With DFT-PBEsol, we obtain for YPd4Cu2Al in R-3m a density of states within about 0.2 eV of the Fermi level of 0.422 states/eV per atom.
With r2SCAN with spin–orbit coupling, we obtain for electrons in V2O5 in P21/c a highest power factor over relaxation time (300 K) of 13 ×10¹⁰ W/(m K² s), a highest power factor over relaxation time (600 K) of 37 ×10¹⁰ W/(m K² s) and a highest power factor over relaxation time (900 K) of 56 ×10¹⁰ W/(m K² s).
With r2SCAN+U, we obtain for the TaWO5 (100) surface in C2/c an adsorption energy of H on an anion of -0.06 eV.
With DFT (r2SCAN), we obtain for LaAu2Sn2 in P4/nmm a calculated band gap of 0.00 eV.
Calculations on K2CeScTe4 in P2/m with r2SCAN+rVV10 yield an energy above hull of 23 meV/atom, a cohesive energy of 4.11 eV/atom, a density of 4.60 g/cm³ and a formation energy with spin-orbit coupling of -1.545 eV/atom.
Calculations on RbLiFeSe2 in I-4m2 with DFT (r2SCAN) yield an energy above hull of 33 meV/atom, a cohesive energy of 3.46 eV/atom and a density of 4.15 g/cm³.
In the lab, NiO (Fm-3m) shows a longitudinal speed of sound of 6.58 km/s (298 K), a transverse speed of sound of 3.68 km/s (293 K) and a Debye temperature of 579 K (298 K, from elastic constants, sound velocities). With r2SCAN+D4, we obtain for NiO in Fm-3m a longitudinal speed of sound of 7.21 km/s, a transverse speed of sound of 3.84 km/s and a Debye temperature of 612 K.
Calculations on ScCrF6 in Fm-3m with r2SCAN+U yield a field gradient Vzz (Sc) of 0.00 ×10²¹ V/m², a field gradient Vzz (Cr) of 0.00 ×10²¹ V/m², a field gradient Vzz (F) of 10.6 ×10²¹ V/m² and a field gradient's asymmetry (F) of 0.00.
With DFT (r2SCAN), we obtain for LaPtSbO6 in P312 a highest polar longitudinal frequency of 685 cm-1.
With DFT (r2SCAN), we obtain for AuSbO3 in C2/m a permittivity at 633 nm (ε1) of 5.0 and a permittivity at 633 nm (ε2) of 0.12.
Calculations on SrCu2GaAl2 in Cmcm with DFT (r2SCAN) yield a resistivity times mean free path along worst axis of 86.7 ×10⁻¹⁶ Ω m².
With DFT (r2SCAN), we obtain for a neutral vacant In site in fluorite-type PtIn2 (In-rich chemical potentials) a defect formation energy of 1.96 eV.